compound, space group, system, method, lattice thermal conductivity along the a axis within a single 100 nm grain [W/(m·K)], intragrain lattice thermal conductivity along b for a grain size of 100 nm [W/(m·K)], c-axis lattice thermal conductivity of a single 100 nm grain [W/(m·K)]
Li2CdSiO4, "Pnma, No. 62", evaluated at temperature T = 300 K, r²SCAN, 2.3, 5.4, 3.3
RbPd2O3, "R-3m, No. 166", evaluated at temperature T = 300 K, r²SCAN, 6.6, 6.6, 1.5